Computed values

[r2SCAN+rVV10] La2OTe2 [Ibam]: rms displacement of La along the a axis at 298 K = 0.105 Å, rms displacement of La along the b axis at 298 K = 0.095 Å, u_rms,∥c(La, 298 K) = 0.085 Å, rms displacement of O along the a axis at 298 K = 0.105 Å, rms displacement of O along the b axis at 298 K = 0.110 Å, u_rms,∥c(O, 298 K) = 0.090 Å
[r²SCAN] CaMg2Au [Cmcm]: rms displacement of Au along the a axis at 298 K = 0.098 Å, rms displacement of Au along the b axis at 298 K = 0.109 Å, u_rms,∥c(Au, 298 K) = 0.103 Å
[r2SCAN+rVV10] CuAl5Te8 [C2]: rms displacement of Te along the a axis at 298 K = 0.110 Å, rms displacement of Te along the b axis at 298 K = 0.110 Å, u_rms,∥c(Te, 298 K) = 0.109 Å
[r2SCAN+rVV10] gamma′-gallium monoselenide: u_rms,∥c(Ga, 298 K) = 0.117 Å, u_rms,⊥c(Ga, 298 K) = 0.103 Å, u_rms,∥c(Se, 298 K) = 0.120 Å, u_rms,⊥c(Se, 298 K) = 0.096 Å
[r²SCAN] RbHB2P2O9 [P21/c]: rms displacement of B along the a axis at 298 K = 0.076 Å, rms displacement of B along the b axis at 298 K = 0.090 Å, u_rms,∥c(B, 298 K) = 0.095 Å, rms displacement of P along the a axis at 298 K = 0.082 Å, rms displacement of P along the b axis at 298 K = 0.082 Å, u_rms,∥c(P, 298 K) = 0.088 Å
[r2SCAN+rVV10] RbAuBr2Cl2 [C2/c]: rms displacement of Rb along the a axis at 298 K = 0.190 Å, rms displacement of Rb along the b axis at 298 K = 0.175 Å, u_rms,∥c(Rb, 298 K) = 0.195 Å, rms displacement of Au along the a axis at 298 K = 0.167 Å, rms displacement of Au along the b axis at 298 K = 0.136 Å, u_rms,∥c(Au, 298 K) = 0.132 Å
[r²SCAN] YSbF8 [P21/m]: rms displacement of Y along the a axis at 298 K = 0.094 Å, rms displacement of Y along the b axis at 298 K = 0.080 Å, u_rms,∥c(Y, 298 K) = 0.090 Å, rms displacement of Sb along the a axis at 298 K = 0.091 Å, rms displacement of Sb along the b axis at 298 K = 0.089 Å, u_rms,∥c(Sb, 298 K) = 0.086 Å
[r²SCAN] Mg2TeO5 [C2/c]: rms displacement of Mg along the a axis at 298 K = 0.072 Å, rms displacement of Mg along the b axis at 298 K = 0.072 Å, u_rms,∥c(Mg, 298 K) = 0.080 Å, rms displacement of Te along the a axis at 298 K = 0.057 Å, rms displacement of Te along the b axis at 298 K = 0.051 Å, u_rms,∥c(Te, 298 K) = 0.054 Å